DFT (r2SCAN) predicts that Mn3 N4 W1 (I-42m) has a volume of 12.5 A^3/atom. DFT (r2SCAN) gives MgPd6Si4 (P-6m2) a volume of 14.9 A^3/atom.